We ran r2SCAN with HSE06 band edges on Si substituting for As (Si_As) in As2O7Ti [C2/c, #15] and found that its emission linewidth at 300 K for electron capture by the 0 charge state is 0.68 eV.
When Sb substituting for Te (Sb_Te) in β-O3Te is calculated with r2SCAN with HSE06 band edges (remark: further charges may be stable), the emission linewidth at 300 K for electron capture by the 0 charge state is 0.63 eV.
When Ru substituting for In (Ru_In) in bixbyite In2O3 (8a (0, 0, 0)) is calculated with r2SCAN with HSE06 band edges (remark: further charges may be stable), the PL FWHM (300 K, hole capture, initial charge +1) is 0.48 eV.
We ran r2SCAN with HSE06 band edges on Ca on the Ga site (Ca_Ga) in CaGa2S4 [Fddd, #70] (Wyckoff site 32h, x = 0.09, y = 0.3, z = 0.25) (remark: further charges may be stable) and found that its emission linewidth at 300 K for electron capture by the 0 charge state is 0.49 eV.
When N substituting for Ge (N_Ge) in ordered Ge0.3125Si0.6875 [Cm, #8] (2a (0.53, 0, 0.61)) is calculated with r2SCAN with HSE06 band edges, the PL FWHM (300 K, hole capture, initial charge -1) is 0.28 eV.
When N on In's site in InGa3N4 [P3m1] is calculated with r2SCAN with HSE06 band edges, the PL FWHM (300 K, hole capture, initial charge 0) is 0.33 eV.
We ran r2SCAN with HSE06 band edges on B on Si's site in CaAl2SiO6 [Cc] and found that its emission linewidth at 300 K for electron capture by the 0 charge state is 0.76 eV.
We ran r2SCAN with HSE06 band edges on vanadium substituting for Mg in T2-Al2C2Mg and found that its emission linewidth at 300 K for electron capture by the +1 charge state is 0.40 eV.
We ran r2SCAN with HSE06 band edges on the F vacancy (V_F) in F6PtZn [R-3, #148] and found that its emission linewidth at 300 K for electron capture by the +1 charge state is 0.65 eV.
We ran r2SCAN+rVV10 with HSE06 band edges on the H interstitial (H_i) in O8P2W [C2/m, #12] (remark: further charges may be stable) and found that its PL FWHM (300 K, hole capture, initial charge 0) is 0.73 eV.
We ran r2SCAN with HSE06 band edges on S on Zn's site in Zn3SeS2 [Cc] (site 4a at 0.02 0.41 0.01) and found that its PL FWHM (300 K, hole capture, initial charge -1) is 0.52 eV.
When the Si vacancy (V_Si) in wurtzite CSi is calculated with hybrid DFT (HSE06), the emission linewidth at 300 K for electron capture by the +2 charge state is 0.40 eV.
When the Cu vacancy (V_Cu) in Cu2O14Sr9Zn4 [C2/m, #12] is calculated with r2SCAN with HSE06 band edges, the emission linewidth at 300 K for electron capture by the 0 charge state is 0.53 eV.
When N substituting for O (N_O) in O8Sr2Ti3 [C2/m, #12] (4i Wyckoff site with reduced coordinates (0.09, 0, 0.4)) is calculated with r2SCAN with HSE06 band edges, the emission linewidth at 300 K for electron capture by the 0 charge state is 0.74 eV.
We ran r2SCAN with HSE06 band edges on N substituting for O (N_O) in Ba2O9P2Te [P-1, #2] (2i Wyckoff site with reduced coordinates (0.47, 0.7, 0.81)) and found that its emission linewidth at 300 K for electron capture by the 0 charge state is 0.78 eV.
We ran r2SCAN+rVV10 with HSE06 band edges on Ba substituting for Cs (Ba_Cs) in vacancy-ordered double perovskite Cs2I6Te (remark: further charges may be stable) and found that its PL FWHM (300 K, hole capture, initial charge 0) is 0.41 eV.
We ran r2SCAN with HSE06 band edges on Ni substituting for Hf (Ni_Hf) in tetragonal HfO3Sr [I4/mcm, #140] (remark: further charges may be stable; The perfect crystal gains by a distortion that a defect or a carrier set off in another calculation, so it is probably unstable at 0 K, and these numbers are for the undistorted form) and found that its emission linewidth at 300 K for electron capture by the -1 charge state is 0.74 eV.
When Sb on the Al site (Sb_Al) in ordered AlSb0.5As0.5 [P-4m2, #115] is calculated with r2SCAN+rVV10 with HSE06 band edges, the PL FWHM (300 K, hole capture, initial charge 0) is 0.23 eV.
When Ta substituting for Al (Ta_Al) in Al5O12Y3 garnet (16a (0, 0, 0)) is calculated with hybrid DFT (HSE06), the PL FWHM (300 K, hole capture, initial charge +1) is 0.76 eV.
We ran r2SCAN with HSE06 band edges on N substituting for O (N_O) in delafossite AgO2Sc [R-3m, #166] and found that its emission linewidth at 300 K for electron capture by the 0 charge state is 0.53 eV.
When the O vacancy (V_O) in ordered Sr0.8Ca0.2O [I4/m, #87] (Wyckoff 2b, (x, y, z) = (0, 0, 0.5)) is calculated with r2SCAN with HSE06 band edges (remark: further charges may be stable), the emission linewidth at 300 K for electron capture by the +2 charge state is 0.55 eV.
When the Cl vacancy (V_Cl) in BaCl6Pt [C2/c, #15] (Wyck. 8f, x/a = 0.02, y/b = 0.19, z/c = 0.95) is calculated with r2SCAN+rVV10 with HSE06 band edges, the emission linewidth at 300 K for electron capture by the +1 charge state is 0.48 eV.
We ran r2SCAN+rVV10 with HSE06 band edges on N substituting for Se (N_Se) in In2Se3TeZn [P1, #1] (1a (0.39, 0.92, 0.26)) (remark: further charges may be stable) and found that its emission linewidth at 300 K for electron capture by the 0 charge state is 0.33 eV.
We ran r2SCAN with HSE06 band edges on O on the F site (O_F) in tetragonal FLaO [P4/nmm, #129] (remark: further charges may be stable) and found that its emission linewidth at 300 K for electron capture by the 0 charge state is 0.66 eV.
We ran r2SCAN with HSE06 band edges on interstitial Cd in CdPdF6 [R-3] (remark: further charges may be stable) and found that its PL FWHM (300 K, hole capture, initial charge +1) is 0.63 eV.
We ran r2SCAN+rVV10 with HSE06 band edges on Br substituting for Se (Br_Se) in Al2BiSe4 [P4/nnc, #126] and found that its PL FWHM (300 K, hole capture, initial charge 0) is 0.47 eV.
We ran r2SCAN with HSE06 band edges on Cu substituting for Ba (Cu_Ba) in tetragonal perovskite BaO3Ti (remark: By its imaginary polar vibration the perfect crystal would distort at 0 K, and these numbers are for the undistorted form) and found that its emission linewidth at 300 K for electron capture by the +1 charge state is 0.68 eV.
We ran r2SCAN+rVV10 with HSE06 band edges on Rb on Pr's site in Rb3Pr3P4S16 [P-1] (site 2i at 0.26 0.72 0.26) and found that its emission linewidth at 300 K for electron capture by the -1 charge state is 0.49 eV.
When Br substituting for Te (Br_Te) in Ga2Te5 [I4/m, #87] (Wyckoff site 8h, x = 0.19, y = 0.33, z = 0) is calculated with r2SCAN+rVV10 with HSE06 band edges (remark: further charges may be stable), the PL FWHM (300 K, hole capture, initial charge 0) is 0.37 eV.
When the Ba self-interstitial (Ba_i) in Ba3F10Hf [Cmcm, #63] is calculated with r2SCAN with HSE06 band edges (remark: further charges may be stable), the PL FWHM (300 K, hole capture, initial charge +1) is 0.63 eV.
When interstitial Fe in rhombohedral YOF [R-3m] is calculated with DD-RSH-CAM (remark: further charges may be stable), the PL FWHM (300 K, hole capture, initial charge +1) is 0.68 eV.
When the Zn self-interstitial (Zn_i) in O8Ti3Zn2 [P4332, #212] is calculated with r2SCAN with HSE06 band edges (remark: further charges may be stable), the PL FWHM (300 K, hole capture, initial charge +1) is 0.58 eV.